Simulation summary

SiOS (space group C222₁) by HSE06 with spin-orbit coupling where it matters, averaged at 300 K, over all directions => ⟨m_h*⟩ (HSE06) 2.84 m₀
Dy2Sn2O7 (space group Fd-3m) by HSE06 with spin-orbit coupling where it matters, averaged at 300 K (remark: without spin-orbit coupling) => ⟨m_h*⟩ (HSE06) 1.79 m₀